According to PET-OMAD-S (machine-learned potential), In2NbVO8 [P2, monoclinic] has a unit cell volume (Z = 1) of 138.4 Å³ and a volume per atom of 11.53 Å³. At the r²SCAN level, AgAu2Zn8 [Immm, orthorhombic] shows a unit cell volume (Z = 2) of 342.1 Å³. At the r2SCAN+U level, VMoF5 [C2/c] shows a unit cell volume of 485.2 Å³ and a number of atoms in the cell of 28. At the PET-MAD-S 1.6 (machine-learned potential) level, Pd8CuSi2 [Immm, orthorhombic] shows a unit cell volume (22 atoms) of 316.2 Å³.